Calculations on RbMgBe3F9 (space group P-6c2) with r2SCAN yield an average electron effective mass of 0.62 mₑ. Calculations on Mo3Mn3Ir3Si2Ge (space group Imm2) with vdW-DF-C09 yield a calculated band gap of 0.00 eV. With PBEsol+DMFT at 600 K with a fixed double counting, we obtain for HfTiMn3Al (space group R3m) (double counting: fixed, bands: pbesol, kelvin: 600) a smaller of the magnetic-ion shares of the valence and conduction band edge states in DMFT, taken as 0 when no gap exists or a wide band sets it of 0.00 %. Calculations on La2MgIr4As3 (space group P-4m2) with r2SCAN yield an absorption cross section per unit volume of a small sphere in water from 400 to 700 nm of 12 μm²/μm³ and an absorption cross section per unit volume of a small sphere in water from 700 to 1350 nm of 5.8 μm²/μm³. With r2SCAN, we obtain for sodium metaphosphate (NaPO3) (space group P-1) (element: Na) a binding energy of the most easily removed Na atom of 5.88 eV, a voltage to remove the most loosely bound sodium atom of 5.88 V, a negative of the relaxation volume of the lowest-energy Na vacancy of -3.9 Å³, a change in net cell magnetisation due to a single neutral Na vacancy of 1 Bohr magnetons and an onset potential for sodium extraction of 5.88 V. Calculations on Nb3P6TeO24 (space group R3) with r2SCAN (remark: has imaginary modes; without LO-TO splitting) yield a highest Γ-point phonon frequency of 1202 cm⁻¹. Calculations on a neutral Mg-on-Ag antisite (site 2 of 5) in MgAg12Sn3 (space group P4/mmm) (32-atom cell) with r2SCAN-L yield a near-Fermi-level density of states (DOS, window half-width ≈ 0.4 eV) of 0.303 states/eV per atom. Calculations on C11H14ClN3O (space group P2_1) with r2SCAN+rVV10 yield a C 2p PDOS per atom integrated over occupied states of 2.7, a band center ε_2p − E_VBM of occupied C states of -5.14 eV, a H 1s PDOS per atom integrated over occupied states of 0.6, a band center ε_1s − E_VBM of occupied H states of -6.69 eV, an O 2p PDOS per atom integrated over occupied states of 4.7 and a band center ε_2p − E_VBM of occupied O states of -3.60 eV. With r2SCAN, we obtain for a La3ScO6(21-34) slab (space group R-3) a valence band maximum below the vacuum level of 4.30 eV. Calculations on BaFe(SeO4)2 (space group P-1) (temp. 600 K) with r2SCAN+U yield a third-order force as a percentage of the second-order force for classical thermal displacements of 23, a 4ph percentage of the scattering rate of heat-carrying modes of 17 and an off-diagonal contribution to lattice thermal conductivity in percent of 36. Calculations on IrCoRhAl4 (space group Amm2) ((001) plane strained biaxially by +2%) with optB86b-vdW yield a calculated band gap of 0.00 eV. With the study of a defect (r2SCAN, against HSE06's band edges), we obtain for Be at an interstitial site (Be_i) in Sr2Al6O11 (space group Pnnm) a ΔEf of the defect at midgap under optimal growth conditions for its formation of -0.69 eV and a ΔEf of the interstitial (EF at mid-gap, μ of the pure element) of -1.11 eV. With r2SCAN with HSE06 band edges, we obtain for Mg on Ga's site in ZnGa2SiAs4 (space group I-42m) (in the growth that favours it most) a defect formation energy at mid-gap of 0.22 eV. With r2SCAN, we obtain for VRh2Cu (space group Fm-3m) a plasma energy of 2.71 eV, a √⟨v_F²⟩ of 3.89 ×10⁵ m/s and an interconnect figure of merit ρλ of 29.6 ×10⁻¹⁶ Ω m². Calculations on N on O's site in hexagonal La2O3 (space group P-3m1) with r2SCAN (remark: the host may rearrange around N_O(+5); N_O(+5) may not be converged; N_O(+4) may not be converged) yield a (5+/4+) CTL above the VBM of 0.30 eV. Calculations on Rb2NbI6 (space group C2/m) with r2SCAN+rVV10 shifted to the HSE06 gap yield a RI at 589 nm (along b) of 2.52, a nc(589 nm) of 2.53 and a RI (589 nm, ⊥ bc plane) of 2.96. Calculations on the (110) surface of Bi3TiO7 (space group C2221) (ending in O over O and O) with r2SCAN yield an E_vac − EF of 5.16 eV. Calculations on Mg2Al2S3Te2 (space group P-3m1) ((0001) plane strained biaxially by -2.4%) with MACE-MPA-0+D3(BJ) (machine-learned potential) yield a frequency of the lowest Γ-point optical mode (negative values denote imaginary frequencies) of 30.90 cm⁻¹. Calculations on HfZrTiSe6 (space group P312) (P = 0.5 GPa) with r2SCAN+D3(BJ) yield a frequency of the lowest Γ-point optical mode (negative values denote imaginary frequencies) of 61.07 cm⁻¹. Calculations on Mg3Pb3Se5Te (space group P3m1) with r2SCAN yield a direction-averaged hole mass mh (harmonic mean) of 0.975 mₑ. With HSE06, we obtain for a vacancy–Si defect pair (V_Ga–Si_Sb) in gallium antimonide (GaSb) (remark: Si_Sb–v_Ga can rearrange into a lower defect) a complex binding energy for Fermi level at the valence band maximum (positive means attraction) of -0.05 eV, a complex binding energy for Fermi level in the middle of the gap (positive means attraction) of -0.40 eV, a complex binding energy for Fermi level at the conduction band minimum (positive means attraction) of -0.98 eV and a complex binding energy for neutral pair from neutral constituents (positive means attraction) of -0.05 eV. Calculations on CaLaZnSi3 (space group Fmmm) with r2SCAN yield a Si 3p PDOS per atom integrated over occupied states of 3.2 and an occupied Si 3p band centre relative to EF of -3.54 eV. With HSE06 with spin–orbit coupling, we obtain for n-type conduction in Sr2MgBiSb (space group Cmc2_1) a maximum S²σ/τ at 300 K for abs(S) ≥ 100 μV/K of 3.6 ×10¹⁰ W/(m K² s), a maximum S²σ/τ at 600 K for abs(S) ≥ 100 μV/K of 9.8 ×10¹⁰ W/(m K² s) and a maximum S²σ/τ at 900 K for abs(S) ≥ 100 μV/K of 20 ×10¹⁰ W/(m K² s). Calculations on CdIn2NpCl8 (space group P2/m) with r2SCAN+U yield a principal EFG component Vzz at the Cd site of -17.7 ×10²¹ V/m², a Cd quadrupolar asymmetry parameter ηQ of 0.25, a principal EFG component Vzz at the In site of 2.94 ×10²¹ V/m², an In quadrupolar asymmetry parameter ηQ of 0.97, an In NQCC (absolute value) of 54.9 MHz and a highest In NQR frequency of 8.41 MHz.